| compound | symmetry | theory | result |
|---|---|---|---|
| Fe6GaSi | P4/mmm | r2SCAN | optical dielectric constant (imaginary part, 633 nm) 18 |
| Mo3TaW4 | Pmmm | r2SCAN | Re(ε) at 633 nm -0.40; optical dielectric constant (imaginary part, 633 nm) 27 |
| Sc3Cu4Ge2Si2 | Immm | r2SCAN | Re(ε) at 633 nm 8.2; optical dielectric constant (imaginary part, 633 nm) 22 |
| cubic Laves phase NpOs2 | - | r2SCAN | Re(ε) at 633 nm -7.4; optical dielectric constant (imaginary part, 633 nm) 34 |
| Ag2Mg2Y | I4/mmm | r2SCAN | Re(ε) at 633 nm -8.9; optical dielectric constant (imaginary part, 633 nm) 11 |
| Nb12Sn3W | Pmmm | r2SCAN | Re(ε) at 633 nm -5.0; optical dielectric constant (imaginary part, 633 nm) 28 |
| CuPt2Rh | I4/mmm | r2SCAN | Re(ε) at 633 nm -24; optical dielectric constant (imaginary part, 633 nm) 34 |
| B4Rh8Zn5 | Cmmm | r2SCAN | Re(ε) at 633 nm 1.1; optical dielectric constant (imaginary part, 633 nm) 18 |
| Bi2Cd | C2/m | r2SCAN+rVV10 | Re(ε) at 633 nm -24; optical dielectric constant (imaginary part, 633 nm) 24 |
| BaPd2Sc | P4/mmm | r2SCAN | Re(ε) at 633 nm -6.7; optical dielectric constant (imaginary part, 633 nm) 15 |
| CuErPb | P63mc | r2SCAN | Re(ε) at 633 nm 14; optical dielectric constant (imaginary part, 633 nm) 36 |
| AuTaZr2 | Pmmm | r2SCAN | Re(ε) at 633 nm -5.3; optical dielectric constant (imaginary part, 633 nm) 25 |
| AuGa2In | R3m | r2SCAN | Re(ε) at 633 nm -27; optical dielectric constant (imaginary part, 633 nm) 20 |
| CaIr5P2 | Immm | r2SCAN | Re(ε) at 633 nm 8.0; optical dielectric constant (imaginary part, 633 nm) 26 |
| Ca6CuZn5 | Cmmm | r2SCAN | Re(ε) at 633 nm -3.1; optical dielectric constant (imaginary part, 633 nm) 5.2 |
| AgCu2La3 | P-3m1 | r2SCAN | Re(ε) at 633 nm -2.4; optical dielectric constant (imaginary part, 633 nm) 14 |